Computed values

HfTi3N4 (C2/m) | DFT-PBE | cell volume 162.9 Å³ | number of atoms in the cell 16 | volume per atom 10.18 Å³
ZrTaCo4 (F-43m) | DFT-r2SCAN | cell volume V 320.2 Å³ | number of formula units Z 4
SnCdRbCsCl₆ (R3) | r2SCAN+rVV10 | unit-cell volume (hexagonal axes, 30 atoms) 911.3 Å³
ordered Ga₀.₇₅Al₀.₂₅P₀.₂₅As₀.₇₅ (P3m1) | PET-OMAD-S (machine-learned potential) | unit cell volume 176.8 Å³ | number of atoms in the cell 8 | volume per atom 22.10 Å³
MgCdZn3SSe4 (Cm) | CAM-B3LYP | conventional cell volume 483.8 Å³ | number of formula units Z 2
Pd₇Mo (I4/mmm) | DFT-r2SCAN | unit-cell volume 238.4 Å³ | number of atoms in the cell 16
SrTe (F-43m) | DFT-r2SCAN | volume of the conventional unit cell 414.0 Å³ | number of formula units Z 4
TeSe (P1) | rev-vdW-DF2 (remark: doubtful: it relaxed to a cell whose proportions differ from the given one's by over 8%) | unit cell volume 173.8 Å³ | number of atoms in the cell 6
Sc₅SbAs₃S (Imm2) | DFT-PBEsol | cell volume V 405.6 Å³ | number of formula units Z 2 | volume per atom 20.28 Å³
Au2Si (Cmc21) | PET-MAD-S 1.6 (machine-learned potential) | volume of the conventional unit cell (Z = 4) 221.6 Å³
GaAgTe₂ (I4̄2d) | PET-OMAD-S (machine-learned potential) | unit cell volume (Z = 4) 480.1 Å³
GaZnCsAs₂ (Pnma) | HSE06+D3 | unit-cell volume 470.4 Å³ | number of atoms in the cell 20 | volume per atom 23.52 Å³